{"compound": "Cd3AsCl3", "space_group": "Pm, No. 6", "method": "DFT (PBEsol)", "bulk modulus K [GPa]": 16}
{"compound": "Cs2Pt3Se4", "space_group": "Fmmm, No. 69", "system": "temperature: 300 K", "method": "r²SCAN+rVV10", "median speed of the phonons responsible for heat conduction along the easiest heat-flow direction [km/s]": 1.1, "median lifetime of phonons carrying heat along the best-conducting direction [ps]": 12}
{"compound": "Cu6AlGe", "space_group": "Pmm2, No. 25", "method": "r2SCAN meta-GGA", "ρ(300 K) [μΩ cm]": 6.4}
{"compound": "Sr2CaSnSe4", "space_group": "P2/m, No. 10", "system": "conduction-band electrons", "method": "HSE06 + SOC", "maximum power factor per unit relaxation time (PF/τ) at 300 K [×10¹⁰ W/(m K² s)]": 14, "maximum power factor per unit relaxation time (PF/τ) at 600 K [×10¹⁰ W/(m K² s)]": 38, "maximum power factor per unit relaxation time (PF/τ) at 900 K [×10¹⁰ W/(m K² s)]": 65}
{"compound": "Zr2AlAs", "space_group": "Amm2", "method": "r2SCAN meta-GGA", "shear modulus [GPa]": 74.5, "Young's modulus of elasticity [GPa]": 187, "lateral contraction ratio ν": 0.26, "calculated density [g/cm³]": 6.25, "bulk modulus B [GPa]": 127, "elastic anisotropy index Aᵁ": 0.87}
{"compound": "amorphous (TiO2)0.901(Bi2O3)0.099", "method": "r²SCAN+rVV10", "remark": "a learned potential made the glass; this method failed its lab check; its conductivities tend to be low", "κAF(300 K) [W/m-K]": 1.00, "thermal diffusivity at 300 K [mm²/s]": 0.399}
{"compound": "Rb4Y3PuTe8", "space_group": "R-3m, No. 166", "method": "r²SCAN+rVV10", "density of states effective mass for electrons [m0]": 8.9, "effective conduction band density of states (300 K) [cm⁻³]": 6.7e+20, "separation between the lowest conduction band and the next one of the same spin [eV]": 0.01, "mh* [m0]": 0.96, "density of states effective mass of holes [m0]": 1.3, "Nv at 300 K [cm⁻³]": 3.5e+19}
{"compound": "Na2Mg(SeO4)2·2H2O", "space_group": "P-1, No. 2", "system": "temperature: 300 K", "method": "r2SCAN meta-GGA", "phonon frequency below which 50% of the heat is carried for a grain size of 100 nm [1/cm]": 63, "phonon frequency below which 90% of the heat is carried for a grain size of 100 nm [1/cm]": 206}
{"compound": "Cu2Ni4(TeO6)(TeO3)2", "space_group": "P21212, No. 18", "method": "r²SCAN+U", "bulk modulus K [GPa]": 92}
{"compound": "Sr2TlSi2", "space_group": "Cmmm, No. 65", "method": "r2SCAN meta-GGA", "orbital-resolved DOS at EF for Sr 4d (eV⁻¹ per Sr atom)": 0.36, "orbital-resolved DOS at EF for Tl 6s (eV⁻¹ per Tl atom)": 0.064, "orbital-resolved DOS at EF for Tl 6p (eV⁻¹ per Tl atom)": 0.49, "orbital-resolved DOS at EF for Si 3p (eV⁻¹ per Si atom)": 0.30}
{"compound": "KTaO3/SrGe0.5Zr0.5O3, coherently strained to (001)-oriented KTaO3", "method": "a dielectric-dependent hybrid + SOC", "valence-band edge of KTaO3 above that of SrGe0.5Zr0.5O3 [eV]": 0.079, "calculated band gap of KTaO3 [eV]": 3.775, "calculated band gap of SrGe0.5Zr0.5O3 [eV]": 6.611}
{"compound": "anti-ThCr2Si2-type Gd2BiO2 (001) surface", "method": "r2SCAN meta-GGA", "work function φ [eV]": 5.32}
{"compound": "Sm2Ta2O7Cl2", "space_group": "C2/m, No. 12", "system": "temperature: 300 K", "method": "r2SCAN meta-GGA", "median phonon group velocity (heat-carrying modes, minimum-κ direction) [km/s]": 1.9, "τ_median of heat carriers along the axis of smallest κ [ps]": 17}
{"compound": "SrTiO3", "space_group": "Imma", "system": "holes", "method": "HSE06 + SOC", "maximum power factor per unit relaxation time (PF/τ) at 300 K [×10¹⁰ W/(m K² s)]": 36, "maximum power factor per unit relaxation time (PF/τ) at 600 K [×10¹⁰ W/(m K² s)]": 70, "maximum power factor per unit relaxation time (PF/τ) at 900 K [×10¹⁰ W/(m K² s)]": 92}
{"compound": "MgBi2", "space_group": "R3m, No. 160", "system": "NSP calculation", "method": "r²SCAN+rVV10", "mean atomic volume [Å^3/atom]": 30.8}
{"compound": "ZrTa5C6", "space_group": "P2/m, No. 10", "system": "neutral vacant Ta site (site 3 of 3), 24 atoms per supercell", "method": "MVS", "N(E) within ~0.4 eV of EF [states/eV per atom]": 0.223}
{"compound": "KNaYScTe4", "space_group": "P2/m, No. 10", "method": "HSE06 hybrid DFT", "calculated density [g/cm³]": 4.489, "mean nearest-neighbour (NN) spacing [Å]": 3.100, "length of lattice vector a [Å]": 7.555, "b-axis lattice constant [Å]": 4.364, "c-axis length [Å]": 8.317, "angle between the a and c axes of the conventional cell [degrees]": 107.7}
{"compound": "CaMgIn4S8", "space_group": "R3m, No. 160", "method": "r2SCAN meta-GGA", "Ca c-axis RMS displacement at 298 K [Å]": 0.130, "root-mean-square displacement of calcium perpendicular to the c axis at 298 K [Å]": 0.125, "Mg c-axis RMS displacement at 298 K [Å]": 0.113, "root-mean-square displacement of magnesium perpendicular to the c axis at 298 K [Å]": 0.140, "In c-axis RMS displacement at 298 K [Å]": 0.127, "root-mean-square displacement of indium perpendicular to the c axis at 298 K [Å]": 0.116}
{"compound": "CaAg2", "space_group": "Imma, No. 74", "method": "r2SCAN meta-GGA", "shear modulus [GPa]": 17, "Young's modulus of elasticity [GPa]": 47}
{"compound": "Ba2LaB18", "space_group": "P4/mmm, No. 123", "method": "r2SCAN meta-GGA", "optical dielectric constant (real part, 633 nm)": 7.8, "Im(ε) at 633 nm": 1.1}
{"compound": "SrLa2Ge2Si", "space_group": "Cmcm", "method": "r2SCAN meta-GGA", "highest magnetic moment on any atom [Bohr magnetons]": 0.09, "volume magnetization μ0M [T]": 0.00, "absolute spin polarisation at the Fermi level [%]": 0.00, "min(E_non-FM) − EFM [meV per magnetic atom]": -6}
{"compound": "scheelite-type BaMoO4", "method": "DD-r²SCANH with spin-orbit coupling", "calculated band-gap energy [eV]": 7.05, "lab value": "optical gap 4.5 eV (scheelite, powder, ball-milled 5 h at 500 rpm, crystallite size 24 nm, UV-Vis absorption)"}
{"compound": "Ba10CuZn4W5O30", "space_group": "C2/m, No. 12", "method": "HSE06 hybrid DFT", "max. abs. magnetic moment per Cu atom (within atomic spheres) [Bohr magnetons]": 0.80}
{"compound": "Nd2YTaN4", "space_group": "C2/c", "system": "(20-1) surface", "method": "RPBE", "nitrogen adsorption energy calculated with the RPBE functional [eV]": 0.54}